{"compound": "TaNF2", "space_group": "P21/c", "method": "r2SCAN+rVV10", "total magnetic moment per atom [μB/atom]": 0.00}